## Sr2CaF6 (No. 151)
r²SCAN results
unit cell volume (Z = 3): 411.5 Å³
volume per atom: 15.24 Å³

## LiMg24Ni7O32 (P4/mmm)
r2SCAN+U results
unit cell volume (64 atoms): 588.2 Å³

## K2GeSi3O9 (No. 176)
r²SCAN results
unit cell volume: 378.9 Å³
number of formula units Z: 2
volume per atom: 12.63 Å³

## La2TiAu4O2 (No. 63)
r²SCAN results
unit cell volume: 693.0 Å³
number of formula units Z: 4

## mercuric sulfate (No. 31)
r2SCAN+D4 results
volume of the unit cell (12 atoms): 151.9 Å³
volume per atom: 12.66 Å³

## LaV2B6 (Immm)
PBE results
conventional cell volume: 180.9 Å³
number of formula units Z: 2

## W3MoSe4Te4 (No. 25)
PET-OMat-S+D3(BJ) (machine-learned potential) results
conventional cell volume (12 atoms): 269.8 Å³
volume per atom: 22.49 Å³

## TiTa2Nb3 (No. 123)
CHGNet 0.3.0 (machine-learned potential) results
volume of the conventional unit cell (6 atoms): 109.1 Å³